We ran r2SCAN on a (10$\bar{1}$1) thin film of Mg1 Zr2 (approximately 14 Å thick, with Cd on the outermost Mg sites) and found that its work function φ is 3.9 eV. We ran r2SCAN on O6 V5 [C2/m, monoclinic] and found that its density is 5.30 g/cc, its decomposition energy (negative if stable) is -10 meV atom⁻¹ and its crystal binding energy relative to isolated atoms is 6.13 eV atom⁻¹. We ran r2SCAN on Mn8 W1 Zr3 [P1, triclinic] and found that its average atomic basin volume of zirconium from Bader analysis is 15.0 Å³, its average atomic basin volume of tungsten from Bader analysis is 21.9 Å³ and its average atomic basin volume of manganese from Bader analysis is 15.2 Å³. We ran PBEsol on PbSnSTe [R3m] and found that its atomic volume is 28 Å³/atom. We ran EAM (force field) on Cu1 Mg2 Ta1 [I4/mmm, tetragonal] and found that its wavenumber of the lowest-lying optical phonon at the Brillouin zone centre (negative if imaginary) is 52.65 cm^-1. We ran r2SCAN on hexagonal diamond Si (under biaxial strain of +1.5% in the (10$\bar{1}$0) plane) and found that its wavenumber of the lowest-lying optical phonon at the Brillouin zone centre (negative if imaginary) is 114.8 cm^-1, its lattice thermal conductivity (κ$_{xx}$ + κ$_{yy}$ + κ$_{zz}$)/3 at 300 K is 119.5 W/(m·K), its in-plane (⊥ c) lattice thermal conductivity at 300 K is 124.6 W/(m·K), its phonon thermal conductivity along the c-axis at 300 K is 109.3 W/(m·K) and its orientation-averaged phonon thermal conductivity at 300 K for isotopically pure material is 128.0 W/(m·K). Experimentally, unstrained Si (Fd-3m) has a thermal conductivity of 1.57 W/(cm K) (rounded guide value), a thermal conductivity of 150 W/(m K) (bulk) and a thermal conductivity of 157 W/(m K) (intrinsic, pure). We ran r2SCAN on F12 Na6 Pt1 [P$\bar{1}$, triclinic] and found that its net magnetic moment μ is 0.0 Bohr magnetons per atom. When a Sc-site vacancy ($\mathrm{V_{Sc}}$) in ordered Sc$_{0.25}$Ga$_{0.75}$N [Cm, monoclinic] is calculated with HSE06 (remark: further charges may be stable), the double acceptor level (2-/-) above E$_v$ is 2.24 eV, the double acceptor level (2-/-) below E$_c$ is 1.15 eV, the triple acceptor level (3-/2-) above E$_v$ is 2.47 eV and the triple acceptor level (3-/2-) below E$_c$ is 0.91 eV. When ilmenite-type NaMnCl$_3$ (under biaxial strain of +1.5% in the (11$\bar{2}$0) plane) is calculated with PBEsol+DMFT, the largest local d moment surviving at long times in the paramagnet is 4.882 Bohr magnetons and the largest equal-time local magnetic moment of any d shell is 4.894 Bohr magnetons. When Ca3 Cu4 Sn4 [Immm, orthorhombic] is calculated with r2SCAN, the atomic volume is 21 Å³/atom. When C10H14CoN8O2 [C2/m] is calculated with r2SCAN+rVV10, the electron DOS mass m$_{de}$ is 16 m0, the effective density of states in the conduction band at 300 K is 1.6e+21 cm⁻³, the gap to the next-higher conduction band in the same spin channel is 1.47 eV, the effective hole mass is 19 m0, the m$_{dh}$* is 12 m0 and the effective density of states for holes at T = 300 K is 1e+21 cm⁻³. When B2 Ru5 Si1 Ta2 [P4/mbm, tetragonal] is calculated with r2SCAN, the stiffness matrix element C$_{11}$ is 521 GPa, the stiffness matrix element C$_{12}$ is 221 GPa, the stiffness matrix element C$_{13}$ is 188 GPa, the stiffness matrix element C$_{33}$ is 535 GPa, the stiffness matrix element C$_{44}$ is 163 GPa and the stiffness matrix element C$_{66}$ is 189 GPa.